When monoclinic BaLa2Ir2H12Te (space group C2/m, #12) is calculated with DFT-r2SCAN, the unit cell volume (36 atoms) is 469.1 Å³.
When cubic TmNi4Zn (space group F-43m, #216) is calculated with DFT-r2SCAN, the unit cell volume is 313.0 Å³ and the number of atoms in the cell is 24.